Calculated properties

Calculations on rhombohedral C1 N6 Ti7 (No. 166) with PBE yield a volume of the conventional unit cell (hexagonal axes) of 406.4 Å³, a number of atoms in the cell of 42 and a volume per atom of 9.675 Å³.